Simulation summary

formula, symmetry, theory, conventional cell volume [Å³], number of atoms in the cell
SnTiSe4, C2/m, r2SCAN+rVV10, 293.5, 12